r2SCAN+U predicts that Na2Fe(CO3)(SO4) [P21/m] has a ΔE_hull of 54 meV/atom and a crystal density of 2.76 g cm⁻³.
r2SCAN+U+rVV10 gives Cu2GaCl6 [C2/m] a ΔE_hull of 46 meV/atom and a crystal density of 3.15 g cm⁻³.
r2SCAN meta-GGA predicts that NaBiWMoO8 [I-4] has a ΔE_hull of 0.0 meV/atom, a crystal binding energy relative to isolated atoms of 5.41 eV per atom, a crystal density of 6.70 g cm⁻³ and a ΔEf with SOC of -2.053 eV per atom.
r2SCAN+rVV10 gives Na4Ce3PaTe8 [R-3m] a ΔE_hull of 14 meV/atom, a crystal binding energy relative to isolated atoms of 4.21 eV per atom, a crystal density of 5.50 g cm⁻³ and a ΔEf with SOC of -1.423 eV per atom.
r2SCAN+rVV10 gives ordered ScBr1.5Cl0.5 [C2/m] a ΔE_hull of 15 meV/atom, a crystal binding energy relative to isolated atoms of 4.26 eV per atom and a crystal density of 3.91 g cm⁻³.
r2SCAN+U+rVV10 gives CrSb2F12 [P-1] a ΔE_hull of 80 meV/atom, a crystal density of 4.41 g cm⁻³ and a ΔEf with SOC of -2.518 eV per atom.
r2SCAN+rVV10 gives KTl2AgCl4 [Imma] a ΔE_hull of 56 meV/atom, a crystal binding energy relative to isolated atoms of 3.05 eV per atom, a crystal density of 5.12 g cm⁻³ and a ΔEf with SOC of -1.253 eV per atom.
r2SCAN+rVV10 gives C12H13NO3RuSi [P-1] a ΔE_hull of 320 meV/atom, a crystal binding energy relative to isolated atoms of 4.98 eV per atom and a crystal density of 1.73 g cm⁻³.
r2SCAN+rVV10 gives C10H10Cl2N2Si [P-1] a ΔE_hull of 249 meV/atom, a crystal binding energy relative to isolated atoms of 4.87 eV per atom and a crystal density of 1.60 g cm⁻³.
r2SCAN+U gives NiGaCrO4 [P4122] a ΔE_hull of 0.0 meV/atom and a crystal density of 5.74 g cm⁻³.
r2SCAN+U predicts that Na2FeAtO6 [P21/c] has a ΔE_hull of 66 meV/atom, a crystal density of 5.80 g cm⁻³ and a ΔEf with SOC of -1.094 eV per atom.
r2SCAN+rVV10 gives BaLaAuS3 [Pnma] a ΔE_hull of 27 meV/atom, a crystal binding energy relative to isolated atoms of 5.14 eV per atom, a crystal density of 6.16 g cm⁻³ and a ΔEf with SOC of -1.890 eV per atom.